DFT results

According to r2SCAN meta-GGA, Sr3Cu2In3 (space group C2/m, No. 12) has a compression modulus of 36 GPa.
According to r2SCAN+U+rVV10, Ce2NiF10·8H2O (space group P21/c, No. 14) has a Curie point of 0.14 K, a MFA critical temperature Tc of 0.31 K, a paramagnetic Curie temperature θp of 0.31 K and a magnon band width of 0.14 meV.
At the r2SCAN meta-GGA level, Cu3O2 (space group R-3m, No. 166) (remark: metallic, and in good metals electrons carry most of the heat) shows a K/μ of 4.54, a longitudinal sound velocity vL of 3.51 km s⁻¹, a S-wave velocity VS of 1.45 km s⁻¹, an average sound speed v_avg of 1.64 km s⁻¹, a characteristic Debye temperature Θ of 210 K and a theoretical minimum κL of 0.66 W/m·K.
At the r2SCAN meta-GGA level, SrAlF6 (space group Fm-3m) shows a Drude plasma energy ħΩ_p of 0.88 eV, a √⟨v_F²⟩ of 0.58 ×10⁵ m/s, a product of resistivity and mean free path of 39.3 ×10⁻¹⁶ Ω m² and a transport spin polarization of -100 %.
At the r2SCAN and r2SCAN+rVV10 level, TeO2 (space group Pmc21, No. 26) shows an index of refraction for a-polarized light of 2.303, a n (E ∥ b) of 2.168 and a n (E ∥ c) of 2.086. As measured, TeO2 (P41212) has a refractive index of 2.412 (single crystal, at 633 nm, along c). As measured, TeO2 (tetragonal, P41212) has a refractive index of 2.2738 (at 589 nm, in the basal plane).
At the HSE06 hybrid DFT level, Hf3SiO8 (space group I-42m, No. 121) shows a calculated minimum vertical gap between the valence and conduction bands of 6.57 eV.
At the r2SCAN meta-GGA level, the (001) surface of Ca4N2S (space group Cmcm) (ending in CaS over Ca, from the bulk band edges) shows a surface EA of 1.40 eV.
According to r2SCAN meta-GGA, Sr2CaAl2P4 (space group C2/m, No. 12) (at 600 K) has a lattice heat conductivity of 1.9 W/m·K, a phonon thermal conductivity of the isotopically pure crystal of 1.9 W/m·K, a lattice thermal conductivity at a crystallite size of 100 nm of 1.6 W/m·K, a lattice thermal diffusivity of 1.1 mm²/s, an isochoric volumetric heat capacity of 1.72 MJ/(m³ K) and a heat-capacity-weighted relative anharmonic linewidth (% of phonon frequency) of 3.2.
At the r2SCAN meta-GGA level, HfTiZnN (space group P63mc, No. 186) shows a width of the spectral range with hyperbolic behavior of 0.00 eV, a chroma C* of 2, a CIELAB lightness of 76.6, an a* of 2, a CIELAB b* of -1 and a minimum ħω_p over polarizations of 2.60 eV.
According to GGA-PBEsol, WNb5C6 (space group P-6m2, No. 187) has a softest optical mode frequency at q = 0 (negative if unstable) of 48.02 1/cm, a ρph(300 K) in the ab plane of 44.67 μΩ cm, a phonon contribution to the c-axis resistivity at 300 K of 161.2 μΩ cm, a total EPC strength λ of 1.169 and an electronic mean free path ℓ at 300 K of 1.727 nm.
At the r2SCAN meta-GGA level, ScGa(BO3)2 (space group R-3) shows an energy separation between the two highest valence bands of 0.00 eV.
At the r2SCAN meta-GGA level, LaNi3PdB (space group P6/mmm, No. 191) shows a formation energy from the elements of -0.50 eV per atom.
At the r2SCAN meta-GGA level, HfTi3Si2C6 (space group P3m1, No. 156) (-1.5% biaxial strain in the (0001) plane) shows a strain energy per atom of 6.265 meV atom⁻¹ and an average of the two in-plane principal stresses (tension taken as positive) of -5.420 GPa.
According to r2SCAN+rVV10, marcasite-type NiSb2(010) with a tetragonal CuAl2(101) overlayer has an interface separation energy of 1.59 J/m2, a minimum interfacial distance of 2.44 angstrom and a work function of CuAl2 minus that of NiSb2 of -0.11 eV.
At the r2SCAN meta-GGA level, Ti5Se4(110) surface (space group I4/m, No. 87) shows a F adsorption energy (r2SCAN) of -1.752 eV.
At the a learned potential level, amorphous Al21.2Si14Sr4.8O51N9 shows a volumetric mass density of 2.991 g/cm³, a total atom concentration of 77.426 atoms/nm³ and an average coordination number of the cations of 4.517.
At the r2SCAN+D3(BJ) level, 2H-SnS2 (+3% shear strain between [11-20] and [1-100]) shows a strain energy per atom of 3.244 meV atom⁻¹ and a shear stress σs of 1.508 GPa.
According to r2SCAN meta-GGA, HfTiRh (space group P4/mmm, No. 123) has an interband ε2 at 3 eV of 15 and an interband ε2 at 5 eV of 9.5.
At the r2SCAN meta-GGA level, Zr2InC MAX phase(20-21) surface (space group P63/mmc, No. 194) shows a surface energy σ of 1.84 J/m2.
At the r2SCAN meta-GGA level, CaPd3Sn2 (space group Pnma, No. 62) shows a cell volume per atom of 19.6 Å³ per atom.
At the r2SCAN meta-GGA level, BaLu2S4 (space group Pnma) (at 300 K) shows an ω at 50% κph accumulation of 42 1/cm and an ω at 90% κph accumulation of 101 1/cm.
At the r2SCAN meta-GGA level, K3Ta3Si2O13 (space group P-62m, No. 189) shows an average QTAIM atomic volume of K of 17.9 Å3, an average QTAIM atomic volume of Ta of 9.0 Å3, an average QTAIM atomic volume of Si of 2.7 Å3 and an average QTAIM atomic volume of O of 14.9 Å3.
At the B3LYP level, YSAG (Y3Sc2Al3O12) (on the r2SCAN structure) shows a calculated minimum vertical gap between the valence and conduction bands of 6.48 eV. Experimentally, it has a band gap of 6.0 eV (garnet, 298 K).
According to HSE06 hybrid DFT, a defect pair of a lanthanum vacancy and an oxygen vacancy in hexagonal La2O3 (space group P-3m1, No. 164) (remark: the host may rearrange around v_La–v_O(+2); a lower state of v_La–v_O(+2) may be missing; the host may rearrange around v_La(0)) has a pair binding energy for V_La^0 + V_O^2+ → (V_La-V_O)^2+ (energy cost of separating the pair) of 0.92 eV.
According to r2SCAN+rVV10 shifted to the HSE06 gap, Rb2FeSe2 (space group Ibam, No. 72) has a calculated optical absorption onset relative to Eg of 0.05 eV, a direct optical absorption onset E_onset at 10 μm⁻¹ of 2.89 eV, an α_dir(589 nm) of 0.00 per μm and an ideal PCE at 0.5 μm absorber thickness (direct transitions only) of 5.4 %.
According to HSE06 hybrid DFT, holes in HoSF (space group P4/nmm) has a Seebeck coefficient α for a doping density of 1e+18/cm³ at 600 K of 651 μV K⁻¹, a Seebeck coefficient α for a doping density of 1e+19/cm³ at 600 K of 452 μV K⁻¹, a Seebeck coefficient α for a doping density of 1e+20/cm³ at 600 K of 257 μV K⁻¹ and a Seebeck coefficient α for a doping density of 1e+21/cm³ at 600 K of 88 μV K⁻¹.
At the r2SCAN+U level, CaVF6 (space group C2/m, No. 12) shows an E_VBM − E_VBM(opposite spin) of 2.73 eV and a width of the fully spin-polarized energy window above the CBM of 0.72 eV.
According to HSE06 hybrid DFT, Ba2MgCdAu4Zn2 (space group C222, No. 21) has a formation energy from the elements of -0.51 eV per atom.
At the r2SCAN meta-GGA level, Pt3In (space group P63/mmc, No. 194) shows a ratio of absorption cross-section to particle volume for a small sphere suspended in water at wavelengths of 400 to 700 nm of 14 μm²/μm³ and a ratio of absorption cross-section to particle volume for a small sphere suspended in water at wavelengths of 700 to 1350 nm of 3.8 μm²/μm³.
At the MACE-MPA-0 (machine-learned potential) level, UPt2In (space group I4/mmm) shows a compression modulus of 124 GPa.
At the r2SCAN meta-GGA level, Au8ZnGe2 (space group C2/m, No. 12) shows a density of states at the Fermi level with spin-orbit coupling of 0.28 per eV per atom.
At the r2SCAN meta-GGA level, Ce2IrIn8 (space group P4/mmm) shows a nearest-neighbour Ir–In distance of 2.77 angstrom, a first-neighbor distance r(In–In) of 2.94 angstrom and a nearest-neighbour Ce–In distance of 3.27 angstrom.